Calculated properties

When RbNaBi₂O₄ (rubidium sodium bismuth oxide) [C2] is calculated with r2SCAN, the total magnetic moment per formula unit is 0.00 μB. When LiNi₂F₆ (lithium nickel fluoride) [P312] is calculated with r2SCAN+U, the total magnetic moment per formula unit is 5.00 μB. When Hf5Si3N [P63/mcm] is calculated with r2SCAN, the total magnetic moment per formula unit is 0.00 μB. When Ni₂PtP₆ (nickel platinum phosphide) [P2₁] is calculated with r2SCAN, the total magnetic moment per formula unit is 0.00 μB. When Na₃LaO₂(O₂) [P6₃/mmc] is calculated with r2SCAN, the total magnetic moment per formula unit is 0.00 μB. When SrAuGe3 [I4mm] is calculated with r2SCAN, the total magnetic moment per formula unit is 0.00 μB. When Cs2NiRhO6 [C2/c] is calculated with r2SCAN+U, the total magnetic moment per formula unit is 0.00 μB. When BiAs₃O₉ [Cc] is calculated with r2SCAN, the total magnetic moment per formula unit is 0.00 μB. We ran r2SCAN on Ca2GaSb(BO3)4 [P-1] and found that its total magnetic moment per formula unit is 0.00 μB. When HfCoNiIn [I-4m2] is calculated with PBEsol, the total magnetic moment per formula unit is 0.00 μB. When Na₁₀Fe₂O₇ (sodium iron oxide) [Cm] is calculated with r2SCAN, the total magnetic moment per formula unit is 0.00 μB. We ran r2SCAN on MgRh₃(SO₄)₆ [R3] and found that its total magnetic moment per formula unit is 1.00 μB. When potassium germanium bromide (KGeBr₃) [Pna2₁] is calculated with r2SCAN+rVV10, the total magnetic moment per formula unit is 0.00 μB. We ran r2SCAN on intermetallic Mn₂Pd [I4/mmm] and found that its total magnetic moment per formula unit is 0.00 μB. When Cs₂AsSe₂ [P2₁/c] is calculated with r2SCAN+rVV10, the total magnetic moment per formula unit is 0.00 μB. We ran r2SCAN on NdNiGe3 [Cmmm] (remark: 4f moments left out) and found that its total magnetic moment per formula unit is 0.00 μB. When NiFeSb₂O₈ [Cmmm] is calculated with HSE06 (remark: another spin order may be lower), the total magnetic moment per formula unit is 4.00 μB. We ran r2SCAN+rVV10 on TlZn₂TaO₆ (thallium zinc tantalum oxide) [R3] and found that its total magnetic moment per formula unit is 0.00 μB. When intermetallic Fe₄Co₃Pt₂ [Imm2] is calculated with r2SCAN (remark: another spin order may be lower), the total magnetic moment per formula unit is 18.10 μB. We ran r2SCAN+rVV10 on CrZr₂AsSe₄ [P3m1] and found that its total magnetic moment per formula unit is 0.01 μB. When MnPd3 [P63/mmc] is calculated with HSE06, the total magnetic moment per formula unit is 4.95 μB. We ran r2SCAN on Rb₂LiCuO₂ (rubidium lithium copper oxide) [I4/mmm] and found that its total magnetic moment per formula unit is 0.00 μB. We ran LDA on intermetallic FeCo₂Sn [P4/mmm] (remark: doubtful: it relaxed to a cell whose proportions differ from the given one's by over 8%; another spin order may be lower) and found that its total magnetic moment per formula unit is 4.21 μB. We ran r2SCAN on Nb₁₄BeAl₆C₇ (niobium beryllium aluminum carbide) [P6₃/m] and found that its total magnetic moment per formula unit is 0.00 μB. When W4Si3 [P4/nmm] is calculated with r2SCAN, the total magnetic moment per formula unit is 0.00 μB. When MgThSe₃ (magnesium thorium selenide) [Pnma] is calculated with r2SCAN+rVV10, the total magnetic moment per formula unit is 0.00 μB. When intermetallic TcZnSn₄ [I4/mcm] is calculated with r2SCAN, the total magnetic moment per formula unit is 0.00 μB. When intermetallic LiPt [P6₃/mmc] is calculated with PBE, the total magnetic moment per formula unit is 0.00 μB. We ran PBE on L12 FePt₃ (remark: not the ground state) and found that its total magnetic moment per formula unit is 4.22 μB. When MgZnAl₂Sb₂Te₂ [Pm] is calculated with r2SCAN, the total magnetic moment per formula unit is 0.00 μB. When Ca₂Cr₂O₇ (calcium chromium oxide) [P1̄] is calculated with r2SCAN+U, the total magnetic moment per formula unit is 2.00 μB. When YZn₈Ti₇F₄₈ (yttrium zinc titanium fluoride) [R3̄] is calculated with r2SCAN0 (remark: the magnetic order is undecided), the total magnetic moment per formula unit is 1.00 μB.